First-principles data

Ir2PdNiGe4 in No. 6 / LDA / conventional cell volume (8 atoms) 118.4 Å³
Ga3Al3Sb2PAs3 in No. 8 / PBEsol / conventional cell volume 580.4 Å³ / number of atoms in the cell 24
La3LuCr4C2Si4 in No. 38 / r2SCAN+rVV10 / conventional cell volume 490.6 Å³ / number of atoms in the cell 28
TaNb5N6 in No. 146 / PBEsol / conventional cell volume (hexagonal axes) 462.6 Å³ / number of atoms in the cell 36 / volume per atom 12.85 Å³
Zr3Au4Sn4 in Immm / r2SCAN / conventional cell volume (Z = 2) 473.7 Å³
GeO2 in Pa-3 / PBEsol / conventional cell volume (Z = 4) 104.6 Å³
B-type Sc2O3 in C2/m / HSE06 / conventional cell volume (Z = 6) 330.9 Å³ / volume per atom 11.03 Å³
B2 TiRu in Pm-3m / optB88-vdW / conventional cell volume 29.13 Å³ / number of atoms in the cell 2
CuNbSe2 in No. 186 / r2SCAN / conventional cell volume (8 atoms) 150.8 Å³
MoAl2 in Cmmm / SevenNet-l3i5 (machine-learned potential) / conventional cell volume (12 atoms) 183.0 Å³ / volume per atom 15.25 Å³
Ta2NbPO2 in No. 6 / SevenNet-l3i5 (machine-learned potential) (remark: doubtful: it relaxed to a cell whose proportions differ from the given one's by over 8%) / conventional cell volume 78.92 Å³ / number of formula units Z 1
AuGaSe2 in No. 156 / MACE-MPA-0 (machine-learned potential) / conventional cell volume (4 atoms) 105.4 Å³
BaAlSiH in P3m1 / PBEsol+D3(BJ) / conventional cell volume 78.51 Å³ / number of formula units Z 1 / volume per atom 19.63 Å³
α-quartz SiO2 in No. 152 / PBE / conventional cell volume 117.0 Å³ / number of atoms in the cell 9
ZnSnO3 in No. 12 / PET-OMat-S (machine-learned potential) / conventional cell volume 255.7 Å³ / number of atoms in the cell 20
Er2O2S in No. 164 / HSE06 / conventional cell volume (5 atoms) 80.50 Å³ / volume per atom 16.10 Å³
ordered Hf0.5Ti0.5WMo in No. 44 / PBEsol / conventional cell volume 206.5 Å³ / number of atoms in the cell 12
PdPb2 in No. 140 / PET-OMAD-S (machine-learned potential) / conventional cell volume (Z = 4) 275.4 Å³
In3GaAs4 in No. 25 / MACE-MPA-0 (machine-learned potential) / conventional cell volume 225.9 Å³ / number of formula units Z 1
SiSn in No. 15 / PBEsol / conventional cell volume 424.0 Å³ / number of formula units Z 8
trigonal BaSi2 in No. 164 / PBEsol / conventional cell volume (3 atoms) 73.47 Å³
HgTeO3 in No. 2 / r2SCAN / conventional cell volume (Z = 4) 318.0 Å³ / volume per atom 15.90 Å³
AcTh3Ru4 in No. 11 / r2SCAN / conventional cell volume (Z = 2) 369.0 Å³ / volume per atom 23.06 Å³
BaBe2Ge2O7 in No. 31 / r2SCAN / conventional cell volume 284.2 Å³ / number of atoms in the cell 24